DFT results

At the r²SCAN+rVV10 and r²SCAN level, SrSb$_2$O$_4$ [C2/m] shows a Frohlich constant for electrons of 2.86, a binding energy of the electron polaron of 161 meV, a Fröhlich coupling constant α for holes of 3.91, a h⁺ polaron binding energy of 221 meV and a mean longitudinal optical phonon energy of 55 meV.
According to DFT (r2SCAN), KBiW$_2$O$_8$ [C2/c] has a Frohlich constant for electrons of 4.18, a binding energy of the electron polaron of 232 meV, a Fröhlich coupling constant α for holes of 3.24, a h⁺ polaron binding energy of 176 meV, a polaron effective mass m$_p$* (holes) of 2.3 m₀ and a mean longitudinal optical phonon energy of 52 meV.
According to DFT (r2SCAN), KCuSe [P63/mmc] has a Frohlich constant for electrons of 0.502, a binding energy of the electron polaron of 11 meV, a polaronic electron mass of 0.13 m₀, a Fröhlich coupling constant α for holes of 0.976 and a h⁺ polaron binding energy of 22 meV.
At the r²SCAN+rVV10 and r²SCAN level, Sc2CF2 [P-3m1] shows a Frohlich constant for electrons of 1.42, a binding energy of the electron polaron of 103 meV, a polaronic electron mass of 0.88 m₀, a Fröhlich coupling constant α for holes of 2.51, a h⁺ polaron binding energy of 182 meV and a polaron effective mass m$_p$* (holes) of 3.8 m₀.
At the DFT (r2SCAN) level, MoHoO4Br [P-1, triclinic] shows a Frohlich constant for electrons of 4.34, a binding energy of the electron polaron of 191 meV, a polaronic electron mass of 5.2 m₀ and a mean longitudinal optical phonon energy of 41 meV.
At the r²SCAN+rVV10 and r²SCAN level, BaCu$_2$Te$_2$ [Pnma] shows a Frohlich constant for electrons of 0.847, a binding energy of the electron polaron of 14 meV, a polaronic electron mass of 0.68 m₀, a Fröhlich coupling constant α for holes of 0.699, a h⁺ polaron binding energy of 11 meV and a polaron effective mass m$_p$* (holes) of 0.44 m₀.
At the DFT (r2SCAN) level, orthorhombic NdGaO$_3$ shows a Frohlich constant for electrons of 1.71, a binding energy of the electron polaron of 122 meV, a polaronic electron mass of 0.66 m₀, a Fröhlich coupling constant α for holes of 4.57, a h⁺ polaron binding energy of 343 meV and a mean longitudinal optical phonon energy of 70 meV.
According to r²SCAN+rVV10 and r²SCAN, CdSiSb2 [I-42d] has a Frohlich constant for electrons of 0.038, a binding energy of the electron polaron of 0.71 meV, a polaronic electron mass of 0.051 m₀, a Fröhlich coupling constant α for holes of 0.066, a h⁺ polaron binding energy of 1.2 meV and a mean longitudinal optical phonon energy of 19 meV.
According to DFT (r2SCAN), LaTaO$_4$ [I4$_1$/a] has a Frohlich constant for electrons of 6.14 and a mean longitudinal optical phonon energy of 59 meV.
According to r²SCAN+rVV10 and r²SCAN, Pb2Fe(CN)6 [P-3] has a Frohlich constant for electrons of 4.89, a binding energy of the electron polaron of 149 meV and a mean longitudinal optical phonon energy of 28 meV.
According to DFT (r2SCAN), Na$_3$Sc(BO$_3$)$_2$ [P2$_1$/c] has a Frohlich constant for electrons of 3.00, a binding energy of the electron polaron of 213 meV, a polaronic electron mass of 1.2 m₀, a Fröhlich coupling constant α for holes of 6.99 and a mean longitudinal optical phonon energy of 68 meV.
At the DFT (r2SCAN) level, Tb3CuSnS7 [P63] shows a Frohlich constant for electrons of 1.40, a binding energy of the electron polaron of 46 meV, a polaronic electron mass of 0.97 m₀, a Fröhlich coupling constant α for holes of 1.56, a h⁺ polaron binding energy of 51 meV and a polaron effective mass m$_p$* (holes) of 1.3 m₀.
According to DFT (r2SCAN), SrCaAs$_2$O$_7$ [P-1] has a Frohlich constant for electrons of 2.94, a binding energy of the electron polaron of 143 meV, a polaronic electron mass of 0.90 m₀, a Fröhlich coupling constant α for holes of 15.8 and a mean longitudinal optical phonon energy of 47 meV.
At the DFT (r2SCAN) level, NdScO$_3$ [Pnma] shows a Frohlich constant for electrons of 3.52, a binding energy of the electron polaron of 263 meV and a mean longitudinal optical phonon energy of 71 meV.
According to DFT (r2SCAN), SrAgScS$_3$ [P2$_1$/m] has a Frohlich constant for electrons of 1.58, a binding energy of the electron polaron of 57 meV, a polaronic electron mass of 0.80 m₀, a Fröhlich coupling constant α for holes of 1.97, a h⁺ polaron binding energy of 70 meV and a polaron effective mass m$_p$* (holes) of 1.3 m₀.
According to DFT (r2SCAN), In2HfTeO8 [Cmmm] has a Frohlich constant for electrons of 1.86, a binding energy of the electron polaron of 103 meV, a polaronic electron mass of 0.49 m₀ and a mean longitudinal optical phonon energy of 54 meV.
According to r²SCAN+rVV10 and r²SCAN, alpha-CdIn$_2$Se$_4$ has a Frohlich constant for electrons of 0.510, a binding energy of the electron polaron of 12 meV, a polaronic electron mass of 0.16 m₀ and a mean longitudinal optical phonon energy of 23 meV.
According to DFT (r2SCAN), NaLi2AsO4 [Pmn21] has a Frohlich constant for electrons of 2.27, a binding energy of the electron polaron of 159 meV, a polaronic electron mass of 0.82 m₀, a Fröhlich coupling constant α for holes of 6.10 and a mean longitudinal optical phonon energy of 68 meV.
According to r²SCAN+rVV10 and r²SCAN, Rb$_2$PtSe$_2$ [Immm] has a Frohlich constant for electrons of 1.92, a binding energy of the electron polaron of 29 meV, a polaronic electron mass of 0.95 m₀, a Fröhlich coupling constant α for holes of 2.68, a h⁺ polaron binding energy of 41 meV and a polaron effective mass m$_p$* (holes) of 2.6 m₀.
At the DFT (r2SCAN) level, Nb2Pt3S8 [Pbam] shows a Frohlich constant for electrons of 0.282, a binding energy of the electron polaron of 5.6 meV, a polaronic electron mass of 0.54 m₀, a Fröhlich coupling constant α for holes of 0.401, a h⁺ polaron binding energy of 7.9 meV and a polaron effective mass m$_p$* (holes) of 1.3 m₀.
According to DFT (r2SCAN), cordierite (Mg$_2$Al$_4$Si$_5$O$_{18}$) has a Frohlich constant for electrons of 2.00, a binding energy of the electron polaron of 184 meV, a polaronic electron mass of 0.75 m₀, a Fröhlich coupling constant α for holes of 6.30 and a mean longitudinal optical phonon energy of 89 meV.
At the r²SCAN+rVV10 and r²SCAN level, Au2GeS3 [Cmc21] shows a Frohlich constant for electrons of 0.314, a binding energy of the electron polaron of 10 meV, a polaronic electron mass of 0.40 m₀, a Fröhlich coupling constant α for holes of 0.411, a h⁺ polaron binding energy of 13 meV and a polaron effective mass m$_p$* (holes) of 0.65 m₀.
According to DFT (r2SCAN), CaMgSc4S8 [R3m] has a Frohlich constant for electrons of 1.72, a binding energy of the electron polaron of 78 meV, a polaronic electron mass of 1.2 m₀ and a mean longitudinal optical phonon energy of 45 meV.
According to r²SCAN+rVV10 and r²SCAN, PrBr3 [P63/m] has a Frohlich constant for electrons of 3.09, a binding energy of the electron polaron of 73 meV, a polaronic electron mass of 2.2 m₀ and a mean longitudinal optical phonon energy of 23 meV.
According to DFT (r2SCAN), double perovskite Ba$_2$MgTeO$_6$ has a Frohlich constant for electrons of 1.85, a binding energy of the electron polaron of 114 meV, a polaronic electron mass of 0.53 m₀, a Fröhlich coupling constant α for holes of 4.24, a h⁺ polaron binding energy of 271 meV and a polaron effective mass m$_p$* (holes) of 6.1 m₀.
At the r²SCAN+rVV10 and r²SCAN level, SnTe$_2$Se$_6$ [C2/m] shows a Frohlich constant for electrons of 0.558, a binding energy of the electron polaron of 11 meV and a polaronic electron mass of 0.27 m₀.
According to DFT (r2SCAN), TeSO$_4$ [Cc] has a Frohlich constant for electrons of 3.12, a binding energy of the electron polaron of 193 meV, a polaronic electron mass of 2.2 m₀, a Fröhlich coupling constant α for holes of 5.65 and a mean longitudinal optical phonon energy of 59 meV.
According to DFT (r2SCAN), Pb$_2$OClF [Cmme] has a Frohlich constant for electrons of 2.37, a binding energy of the electron polaron of 81 meV, a polaronic electron mass of 0.60 m₀ and a mean longitudinal optical phonon energy of 33 meV.
At the DFT (r2SCAN) level, ordered CdGeAs$_{0.5}$P$_{1.5}$ [C2] shows a Frohlich constant for electrons of 0.086, a binding energy of the electron polaron of 3.0 meV, a polaronic electron mass of 0.082 m₀, a Fröhlich coupling constant α for holes of 0.149, a h⁺ polaron binding energy of 5.2 meV and a mean longitudinal optical phonon energy of 35 meV.
At the DFT (r2SCAN) level, Li$_2$Cr$_2$O$_7$·2H$_2$O [C2/c] shows a Frohlich constant for electrons of 5.92, a Fröhlich coupling constant α for holes of 8.09 and a mean longitudinal optical phonon energy of 62 meV.
At the DFT (r2SCAN) level, BaAg$_2$O$_4$ [I4$_1$/a] shows a Frohlich constant for electrons of 2.41, a binding energy of the electron polaron of 87 meV, a polaronic electron mass of 5.8 m₀ and a mean longitudinal optical phonon energy of 35 meV.
At the r²SCAN+rVV10 and r²SCAN level, C2H3KN8O2 [P-1] shows a Frohlich constant for electrons of 5.09, a binding energy of the electron polaron of 239 meV, a Fröhlich coupling constant α for holes of 7.33 and a mean longitudinal optical phonon energy of 45 meV.